the GaP–AlP heterointerface on AlP(110) was studied in HSE06 + spin-orbit coupling, where its electron barrier from the first layer into the second equals -0.573 eV, its hole barrier from the first layer into the second equals 0.622 eV, its computed first layer's gap equals 2.20 eV and its computed second layer's gap equals 2.25 eV. As measured, the interface of AlP with GaP (zincblende) has a valence band offset of 0.55 eV (GaP's edge is the higher).

Within r²SCAN+rVV10, ScLiK2P2 (space group Ibam) is found to have a mean electron effective mass of 1.80 electron masses.

Li incorporated on the Ca sublattice in CaSr4O5 (space group I4/m) was studied in r²SCAN with HSE06 band edges (remark: further charges may be stable), where its emission width at 300 K (electron capture at charge 0) equals 0.55 eV.

Within r²SCAN, PtRhFe4 (space group F-43m) is found to have a mean Bader charge (Fe) of 0.31 e, a mean Bader charge (Rh) of -0.38 e and a mean Bader charge (Pt) of -0.85 e.

SnBa4P4 (space group P4_2/nmc) was studied in r²SCAN+rVV10, where its highest phonon frequency equals 327 cm-1, its highest longitudinal phonon frequency at gamma equals 327 cm-1, its mean phonon frequency equals 138 cm-1, its Debye temperature of the mean phonon frequency equals 264 K, its widest phonon gap equals 73 cm-1 and its zero point energy equals 25.6 meV/atom.

Within r²SCAN, GaCu2Ba (space group Pmmn) is found to have a reflectance (450 nm) of 44 %, a reflectance (550 nm) of 61 %, a reflectance (633 nm) of 62 % and a reflectance (650 nm) of 62 %.

Fe6TiGe6 (space group P6/mmm) was studied in r²SCAN, where its percent change of axes for 1 percent of volume (a) equals 0.34 and its percent change of axes for 1 percent of volume (c) equals 0.31.

Within PET-OMAD-S (machine-learned potential), AlWTa2 (space group P4/mmm) is found to have a volume of 17 Å³ per atom.